Q: What does HSE06 give for Zr5Ru in Cmmm, No. 65 (with the lattice vectors of Nb5Ru) (remark: without LO-TO splitting)?
A: The highest-frequency Γ mode without LO–TO splitting is 272 cm⁻¹.

Task: estimate the HSE06 result for Ti2GaC in R3m, No. 160 (remark: without LO-TO splitting).
Answer: highest-frequency Γ mode without LO–TO splitting 673 cm⁻¹